First-principles data

RhNi3 [I4/mmm]
functional: DFT-HSE06
remark: doubtful: the cell isn't fully relaxed
cell volume V: 97.62 Å³
number of atoms in the cell: 8

SiGe [#187]
functional: DFT (LDA)
cell volume V: 247.2 Å³
number of formula units Z: 6
volume per atom: 20.60 Å³

SbI2F6 [#2]
functional: r2SCAN+rVV10
cell volume V (18 atoms): 348.1 Å³

In2HfGeTe6 [#5]
functional: r2SCAN+rVV10
cell volume V (Z = 4): 1321 Å³
volume per atom: 33.02 Å³

Na3Mg2SbO6 [C2/m]
functional: r2SCAN+rVV10
cell volume V: 260.6 Å³
number of formula units Z: 2

ScIn3N4 [#156]
functional: PET-MAD-S 1.6 (machine-learned potential)
cell volume V: 122.4 Å³
number of atoms in the cell: 8

HfWO5 [Pc]
functional: DFT-PBE
cell volume V (14 atoms): 198.8 Å³

KAuTe2 [#127]
functional: SCAN
cell volume V: 267.2 Å³
number of atoms in the cell: 8

RuIrGeSi [#65]
functional: DFT-PBEsol
cell volume V (16 atoms): 214.3 Å³
volume per atom: 13.40 Å³

2H-molybdenum(IV) selenide
functional: r2SCAN+rVV10
cell volume V: 123.9 Å³
number of atoms in the cell: 6

Ni8AgAu3 [#187]
functional: DFT-PBEsol
cell volume V (12 atoms): 154.0 Å³

strontium tellurate [#60]
functional: PBE0
cell volume V (Z = 4): 369.6 Å³

1T-TaTe2 [P-3m1]
functional: rVV10
cell volume V (Z = 1): 84.47 Å³

InTaF6 [#225]
functional: DFT-HSE06
cell volume V: 854.7 Å³
number of atoms in the cell: 32

NiAgIn3 [P3m1]
functional: MACE-MPA-0 (machine-learned potential)
cell volume V (5 atoms): 103.2 Å³

ScZr6Zn2 [#12]
functional: DFT-r2SCAN
cell volume V (18 atoms): 385.6 Å³
volume per atom: 21.42 Å³